Within DFT (r2SCAN), tetragonal CoPt8 (No. 139) is found to have a G of 87 GPa and a Young's modulus (Y) of 235 GPa.

orthorhombic TaVMo2B4 (No. 38) was studied in DFT (r2SCAN), where its G equals 215 GPa, its Young's modulus (Y) equals 524 GPa, its transverse contraction ratio equals 0.22, its theoretical density equals 9.48 g/cc, its bulk modulus equals 308 GPa and its universal elastic anisotropy (AU) equals 0.08.

Within DFT (r2SCAN), orthorhombic TiTa2NbB4 (No. 25) is found to have a G of 218 GPa, a Young's modulus (Y) of 516 GPa, a transverse contraction ratio of 0.19, a theoretical density of 10.2 g/cc, a bulk modulus of 273 GPa and a universal elastic anisotropy (AU) of 0.09.

cubic RbSbO3 (No. 201) was studied in r²SCAN+rVV10, where its G equals 56 GPa and its Young's modulus (Y) equals 141 GPa.